DFT results

| Crystal | Space group | Method | Result |
|---|---|---|---|
| Na2GeO3 (sodium germanate) | Cmc21, no. 36 | DFT-r2SCAN | volume of the unit cell (Z = 4) 329.8 Å³ |
| ScSbSe2 | C2/m, no. 12 | r²SCAN+rVV10 | volume of the conventional unit cell (Z = 36) 3851 Å³ |
| MoWCo3 | Cc, no. 9 | PET-OMat-S (machine-learned potential) | unit cell volume 251.4 Å³; number of formula units Z 4 |
| La2AsTe | R3m, no. 160 | SevenNet-0 (machine-learned potential) | unit cell volume (hexagonal axes, 12 atoms) 390.1 Å³; volume per atom 32.51 Å³ |
| Co2P (dicobalt phosphide) | Fm-3m, no. 225 | SevenNet-l3i5 (machine-learned potential) | cell volume (Z = 4) 139.1 Å³; volume per atom 11.59 Å³ |
| CuGaMoO5 | P-1, no. 2 | DFT-r2SCAN | volume of the unit cell (32 atoms) 375.4 Å³ |
| Ca2N | R-3m | PET-OMat-S (machine-learned potential) | unit cell volume (hexagonal axes, 9 atoms) 213.8 Å³ |
| Ca2CuIrN2 | Pmmm | DFT-r2SCAN | volume of the conventional unit cell 95.64 Å³; number of atoms in the cell 6 |